Calculated properties

Formula; Space group; Method; Remark; Magnetic moment [μB per formula unit]
HfVO4; Pmmm; DFT (LDA); another spin order may be lower; 1.00